| Formula | Space group | Functional | Mean hole mass in HSE06 [mₑ] |
|---|---|---|---|
| SrBe2N2 | I4/mcm | HSE06 with spin-orbit coupling where it matters, averaged at 300 K, over all directions | 2.38 |
| ThB4O8 | #15 | HSE06 with spin-orbit coupling where it matters, averaged at 300 K, over all directions | 3.25 |